First-principles data

- AuZn (P213): HSE12 volume of the unit cell 128.8 Å³, number of atoms in the cell 8
- Li8AgAuBr6 (No. 71): DFT-HSE06 volume of the unit cell (Z = 2) 659.9 Å³
- MgZnO2 (No. 115): SCAN volume of the unit cell 46.99 Å³, number of formula units Z 1, volume per atom 11.75 Å³
- HfRhPtAl (No. 119): DFT-HSE06 volume of the unit cell (Z = 2) 125.5 Å³
- Cs2Rb2OBr2 (No. 139): DFT-PBEsol volume of the unit cell (Z = 2) 528.7 Å³
- Ag2Cu3In5 (P3m1): DFT-PBEsol volume of the unit cell 190.6 Å³, number of atoms in the cell 10, volume per atom 19.06 Å³
- KMnIn2Cl5 (P4/mmm): r2SCAN+rVV10 volume of the unit cell (Z = 1) 258.6 Å³
- Lu2Hf3ZrC3N3 (No. 51): DFT-r2SCAN volume of the unit cell 303.8 Å³, number of atoms in the cell 24, volume per atom 12.66 Å³
- Sc3Ir4Zn (R-3m): PET-OMat-S (machine-learned potential) volume of the unit cell (hexagonal axes) 386.6 Å³, number of atoms in the cell 24
- vacancy-ordered double perovskite Rb2PtBr6: PET-MAD-S 1.6 (machine-learned potential) volume of the unit cell 1165 Å³, number of formula units Z 4
- AuInBi (P3m1): MACE-MPA-0 (machine-learned potential) volume of the unit cell (9 atoms) 245.9 Å³, volume per atom 27.32 Å³
- zinc blende InP: DFT-r2SCAN volume of the unit cell 205.9 Å³, number of atoms in the cell 8, volume per atom 25.74 Å³